DFT results

Calculations on Sr2HfPbO6 (P4/mmm, No. 123) with DFT (PBEsol) yield a cell volume of 143.7 Å³ and a number of formula units Z of 1. Calculations on MgHgZn2S4 (P-4m2, No. 115) with DFT (PBEsol) yield a cell volume of 171.7 Å³ and a number of formula units Z of 1.